KNbSe2 (P63/mmc), neutral Se vacancy
functional: r2SCAN
E_vac (most electronegative element): 4.22 eV
change in net magnetic moment per vacancy: 0.00 μB